Y$_2$C$_3$N$_6$ in No. 12, P$_{\mathrm{i}}$ by DFT (r2SCAN) (remark: may include the filling of a band) => binding energy of one added P atom -3.78 eV